Simulation summary

According to PBEsol+DMFT, Al4Pt2Co (R-3m) has a Sommerfeld coefficient γ of 2.835 mJ/(mol K²).

At the PBEsol+DMFT level, MoWVTa (Cmmm) shows a Sommerfeld coefficient γ of 7.540 mJ/(mol K²).